According to r²SCAN, CaZrV2O8 (I-4, tetragonal) has a magnetic moment per formula unit of 0.00 μB. At the r²SCAN level, Gd(TeO3)F (P21/m) (remark: the magnetic order is undecided) shows a magnetic moment per formula unit of 7.00 μB. At the r²SCAN+U level, Co3PdF12 (P-1, triclinic) shows a magnetic moment per formula unit of 3.00 μB. At the r²SCAN+rVV10 level, cubic calcium ruthenium trioxide (Pm-3m, cubic) (remark: another spin order may be lower) shows a magnetic moment per formula unit of 2.06 μB. At the r²SCAN+rVV10 level, TiSn2O6 (Pbcn, orthorhombic) shows a magnetic moment per formula unit of 0.00 μB. According to r²SCAN, Ni3Pd6Te (C2/m) has a magnetic moment per formula unit of 0.00 μB. According to r²SCAN, ZrVZn (P4mm, tetragonal) has a magnetic moment per formula unit of 0.00 μB. At the r²SCAN+rVV10 level, LaPaSe4 (P2/m) shows a magnetic moment per formula unit of 0.00 μB. According to r²SCAN, Sc9MgHf2 (P4/mmm, tetragonal) has a magnetic moment per formula unit of 0.00 μB. At the r²SCAN+rVV10 level, tin(II) oxide (P2_13, cubic) shows a magnetic moment per formula unit of 0.00 μB. According to r²SCAN+rVV10, neodymium orthoarsenate (I4_1/a, tetragonal) (remark: 4f moments left out) has a magnetic moment per formula unit of 0.00 μB. At the r²SCAN level, MnFe2Ga3 (Cmmm) shows a magnetic moment per formula unit of 0.00 μB.